Computed values

## potassium superoxide (KO2) in No. 71
HSE06 results
unit cell volume (6 atoms): 106.7 Å³

## ClCsKO2 in No. 8
MACE-MPA-0 (machine-learned potential) results
unit cell volume (10 atoms): 291.6 Å³
volume per atom: 29.16 Å³